DFT results

## monoclinic Ti₂TaW₆ in C2/m, monoclinic
r²SCAN results
titanium 3d density of states at the Fermi energy per eV per titanium atom: 1.28
tantalum 5d density of states at the Fermi energy per eV per tantalum atom: 0.86
tungsten 5d density of states at the Fermi energy per eV per tungsten atom: 0.51

## orthorhombic Mg₁₃In₃ in Amm2, orthorhombic
r²SCAN results
indium 5s density of states at the Fermi energy per eV per indium atom: 0.12
indium 5p density of states at the Fermi energy per eV per indium atom: 0.36

## tetragonal MgTi₂Ga₂ in P4/mbm, tetragonal
r²SCAN results
titanium 3d density of states at the Fermi energy per eV per titanium atom: 0.71
gallium 4s density of states at the Fermi energy per eV per gallium atom: 0.006
gallium 4p density of states at the Fermi energy per eV per gallium atom: 0.081

## trigonal FeTa₂S₄ in P-3m1, trigonal
r²SCAN+rVV10 results
iron 3d density of states at the Fermi energy per eV per iron atom: 0.81
tantalum 5d density of states at the Fermi energy per eV per tantalum atom: 0.44
sulfur 3p density of states at the Fermi energy per eV per sulfur atom: 0.077

## orthorhombic Mg₆AuGa₂ in Immm, orthorhombic
r²SCAN results
gold 5d density of states at the Fermi energy per eV per gold atom: 0.018
gallium 4s density of states at the Fermi energy per eV per gallium atom: 0.051
gallium 4p density of states at the Fermi energy per eV per gallium atom: 0.82

## hexagonal Sc₃Ru₂RhAl₃ in P-62m, hexagonal
r²SCAN results
scandium 3d density of states at the Fermi energy per eV per scandium atom: 0.70
ruthenium 4d density of states at the Fermi energy per eV per ruthenium atom: 0.71
rhodium 4d density of states at the Fermi energy per eV per rhodium atom: 0.34
aluminum 3p density of states at the Fermi energy per eV per aluminum atom: 0.59

## tetragonal Sr₂Bi in I4/mmm, tetragonal
r²SCAN+rVV10 results
strontium 4d density of states at the Fermi energy per eV per strontium atom: 0.27
bismuth 6s density of states at the Fermi energy per eV per bismuth atom: 0.007
bismuth 6p density of states at the Fermi energy per eV per bismuth atom: 0.052

## La2Ni3AuAs4 in P-4m2
r²SCAN results
lanthanum 5d density of states at the Fermi energy per eV per lanthanum atom: 0.24
lanthanum 4f density of states at the Fermi energy per eV per lanthanum atom: 0.10
nickel 3d density of states at the Fermi energy per eV per nickel atom: 0.58
gold 5d density of states at the Fermi energy per eV per gold atom: 0.11
arsenic 4s density of states at the Fermi energy per eV per arsenic atom: 0.029
arsenic 4p density of states at the Fermi energy per eV per arsenic atom: 0.28

## tetragonal MgHfIn₂ in P4/mmm, tetragonal
r²SCAN results
hafnium 5d density of states at the Fermi energy per eV per hafnium atom: 0.77
indium 5s density of states at the Fermi energy per eV per indium atom: 0.035
indium 5p density of states at the Fermi energy per eV per indium atom: 0.15

## tetragonal YRu₂As₂ in I4/mmm, tetragonal
r²SCAN results
yttrium 4d density of states at the Fermi energy per eV per yttrium atom: 0.50
ruthenium 4d density of states at the Fermi energy per eV per ruthenium atom: 0.51
arsenic 4s density of states at the Fermi energy per eV per arsenic atom: 0.024
arsenic 4p density of states at the Fermi energy per eV per arsenic atom: 0.14

## cubic MgPdPtAl in F-43m, cubic
r²SCAN results
palladium 4d density of states at the Fermi energy per eV per palladium atom: 0.26
platinum 5d density of states at the Fermi energy per eV per platinum atom: 0.29
aluminum 3p density of states at the Fermi energy per eV per aluminum atom: 0.46

## triclinic BiPd₂O₄ in P-1, triclinic
r²SCAN results
bismuth 6s density of states at the Fermi energy per eV per bismuth atom: 0.010
bismuth 6p density of states at the Fermi energy per eV per bismuth atom: 0.073
palladium 4d density of states at the Fermi energy per eV per palladium atom: 0.53
oxygen 2p density of states at the Fermi energy per eV per oxygen atom: 0.13

## monoclinic Fe₂Ni₂Cu in C2/m, monoclinic
r²SCAN results
iron 3d density of states at the Fermi energy per eV per iron atom: 0.62
nickel 3d density of states at the Fermi energy per eV per nickel atom: 0.51
copper 3d density of states at the Fermi energy per eV per copper atom: 0.13

## tetragonal TiPd₆Hg in P4/mmm, tetragonal
r²SCAN results
titanium 3d density of states at the Fermi energy per eV per titanium atom: 0.64
palladium 4d density of states at the Fermi energy per eV per palladium atom: 0.66
mercury 5d density of states at the Fermi energy per eV per mercury atom: 0.047

## trigonal Mo₂C in P-3m1, trigonal
r²SCAN results
molybdenum 4d density of states at the Fermi energy per eV per molybdenum atom: 0.63
carbon 2p density of states at the Fermi energy per eV per carbon atom: 0.061

## orthorhombic Ba₃AuIn in Fmmm, orthorhombic
r²SCAN results
barium 5d density of states at the Fermi energy per eV per barium atom: 0.76
gold 5d density of states at the Fermi energy per eV per gold atom: 0.032
indium 5s density of states at the Fermi energy per eV per indium atom: 0.039
indium 5p density of states at the Fermi energy per eV per indium atom: 0.44